r²SCAN+rVV10 gives the TiAlN<sub>2</sub>(110) [rock salt (100)]/B<sub>6</sub>O(10-11) interface a shortest film–substrate distance of 1.58 Å and an interfacial dipole shift of -3.29 eV. r²SCAN+rVV10 gives the Pt<sub>2</sub>Si(112)/SnO<sub>2</sub>(100) interface a shortest film–substrate distance of 1.70 Å and an interfacial dipole shift of -1.13 eV.